First-principles data

1. Ni4GeSi (space group Pmn21): SevenNet-0 (machine-learned potential) volume of the unit cell 137.0 Å³, number of formula units Z 2
2. InGa3Sb4 (space group R3m): DFT-PBE unit cell volume (hexagonal axes) 768.8 Å³, number of formula units Z 3
3. B33 HfPt (space group Cmcm): DFT-r2SCAN volume of the unit cell 149.3 Å³, number of formula units Z 4
4. TiB (space group Pnma): PET-OMat-S (machine-learned potential) unit cell volume (Z = 4) 85.46 Å³
5. TiBe12 (titanium beryllide) (space group I4/mmm): revTPSS unit cell volume 221.0 Å³, number of atoms in the cell 26
6. PbSn3Te2Se2 (space group Cmmm): SG4 volume of the conventional unit cell (Z = 2) 465.3 Å³
7. AgAuCd2Ga2Te6 (space group P1): SOGGA conventional cell volume 369.7 Å³, number of atoms in the cell 12, volume per atom 30.81 Å³
8. W2RuSi3 (space group Pnma): DFT-r2SCAN unit-cell volume 347.0 Å³, number of formula units Z 4
9. Gd2Zn2O5 (space group Pbcn): DFT-r2SCAN unit-cell volume 478.1 Å³, number of formula units Z 4
10. Mg2MnHfO6 (space group R3): r2SCAN+U unit cell volume (hexagonal axes) 312.6 Å³, number of formula units Z 3
11. V2CSn MAX phase (space group P63/mmc): DFT-r2SCAN cell volume V (8 atoms) 107.9 Å³
12. Cd2AsBr (space group I-42d): r2SCAN+rVV10 conventional cell volume (Z = 4) 489.4 Å³, volume per atom 30.59 Å³